DFT results

At the r2SCAN level, ordered Ta<sub>1.5</sub>Nb<sub>1.5</sub>W [Imm2] (pressurized to 8 GPa) shows a longest Ta bond length in the first coordination shell of 3.291 angstrom and a ΔV/V<sub>0</sub> of -3.404 %.